DFT results

| Compound | Space group | Functional | Remark | Result |
|---|---|---|---|---|
| Pb3MgSnS5 | R3m, rhombohedral | r²SCAN | - | unit cell volume (hexagonal axes, Z = 3) 732.4 Å³ |
| YH2F | P4/mmm, tetragonal | GGA-PBEsol | - | unit cell volume (Z = 1) 77.25 Å³ |
| Ca2LaNbO6 | R3, rhombohedral | r²SCAN | - | unit cell volume (hexagonal axes) 431.6 Å³; number of formula units Z 3 |
| MnIn | P4/mmm | LDA | - | unit cell volume (2 atoms) 30.99 Å³; volume per atom 15.49 Å³ |
| Pb2ZnF6 | I4/mmm, tetragonal | LDA | - | unit cell volume (18 atoms) 233.3 Å³ |
| Cu2TeF6 | R-3 | PET-MAD-S 1.6+D3(BJ) (machine-learned potential) | - | unit cell volume (hexagonal axes) 327.8 Å³; number of formula units Z 3 |
| Ni4InGa5 | Cm, monoclinic | SOGGA | - | unit cell volume (20 atoms) 279.6 Å³; volume per atom 13.98 Å³ |
| RuNi | R-3m, rhombohedral | MACE-MPA-0 (machine-learned potential) | - | unit cell volume (hexagonal axes) 75.55 Å³; number of atoms in the cell 6 |
| Ca2PI | R-3m, rhombohedral | r²SCAN+rVV10 | - | unit cell volume (hexagonal axes) 350.6 Å³; number of formula units Z 3 |
| Cd7HgS8 | P3m1 | GGA-PBEsol | - | unit cell volume (16 atoms) 396.6 Å³; volume per atom 24.79 Å³ |
| Zn3Y2O6 | R3m, rhombohedral | r²SCAN | - | unit cell volume (hexagonal axes, 33 atoms) 452.7 Å³ |
| MgY4P4O | P-43m | LDA | - | unit cell volume (Z = 1) 203.8 Å³ |
| Mg3Zn5S8 | Pm | LDA | - | unit cell volume 317.5 Å³; number of formula units Z 1 |
| NbVCo10 | C2/m | GGA-PBEsol | doubtful | unit cell volume (Z = 2) 261.4 Å³ |
| HfMn3P2 | C2/m, monoclinic | r²SCAN | - | unit cell volume (36 atoms) 480.2 Å³ |
| Bi2InGaO6 | P-6m2, hexagonal | rSCAN | - | unit cell volume 143.1 Å³; number of formula units Z 1 |